DFT results

Q: What does DFT-LDA give for B2 MgAg?
A: The cell volume (2 atoms) is 34.02 Å³.

Q: What does r2SCAN+rVV10 give for Mn<sub>2</sub>VO<sub>5</sub> [Pnma]?
A: The cell volume is 382.1 Å³, the number of formula units Z is 4 and the volume per atom is 11.94 Å³.

Task: estimate the DFT (PBEsol) result for ErTmN<sub>2</sub> [R-3m].
Answer: cell volume (hexagonal axes) 163.0 Å³ and number of formula units Z 3

Q: What does DFT (r2SCAN) give for LaCu<sub>2</sub>InO<sub>5</sub> [Pna2<sub>1</sub>]?
A: The cell volume (Z = 4) is 484.2 Å³.

Task: estimate the MACE-MPA-0 (machine-learned potential) result for Hf<sub>3</sub>GeO<sub>8</sub> [Cmmm].
Answer: cell volume (Z = 2) 252.0 Å³

Q: What does r2SCAN+rVV10 give for Co<sub>5</sub>S<sub>4</sub>Br<sub>2</sub> [P-3m1]?
A: The cell volume (11 atoms) is 204.3 Å³.

Task: estimate the SevenNet-0 (machine-learned potential) result for UCu2 [Cmcm].
Answer: cell volume (12 atoms) 198.9 Å³ and volume per atom 16.58 Å³

Task: estimate the DFT (r2SCAN) result for AgGeSb [P2<sub>1</sub>3].
Answer: cell volume (12 atoms) 275.5 Å³